compound, symmetry, system, theory, remark, result
HfTiGe2O8, I-4, -, HSE06+BSE, -, lowest direct exciton binding energy 0.786 eV; photon energy of the first optically allowed exciton resonance 3.547 eV; reflectance at 589 nm 15.22 %; real part of the complex refractive index at 589 nm 2.279
tetragonal AgCd2AlS4, #121, -, r²SCAN, -, Ag-projected mean phonon frequency 66 1/cm; Cd-projected mean phonon frequency 97 1/cm; Al-projected mean phonon frequency 329 1/cm; S-projected mean phonon frequency 255 1/cm
InSb4Te7, P-3m1, -, r2SCAN+rVV10, "metallic, and in good metals electrons carry most of the heat", B/G 1.99; longitudinal speed of sound 2.95 km s⁻¹; shear sound velocity 1.62 km s⁻¹; average sound velocity 1.81 km s⁻¹; Debye temperature 169 K; minimum phonon thermal conductivity 0.34 W m⁻¹ K⁻¹
orthorhombic MgPtIn2, #63, -, r²SCAN, -, abs(C_Q) for In 91.1 MHz; maximum indium nuclear quadrupole resonance (NQR) frequency 14.1 MHz
trigonal GeSiCl, #164, -, r2SCAN+rVV10, -, formation energy per atom -0.56 eV/atom
cubic ScFe4Ru, #216, -, r2SCAN + spin-orbit coupling, -, local orbital moment on Fe for spin quantisation along the a axis 0.036 μ_B; local orbital moment on Ru for spin quantisation along the a axis 0.026 μ_B
tetragonal Ba3SiO5, #140, "Ho replacing Ba, 8h site at (0.18, 0.68, 0), under the most favorable growth conditions for the defect", r2SCAN with HSE06 band edges, further charges may be stable, formation energy E_f of the defect with charge +1 for a Fermi level at the top of the valence band -2.05 eV
V4InSnC2, P-6m2, -, HSE, -, theoretical band gap 0.00 eV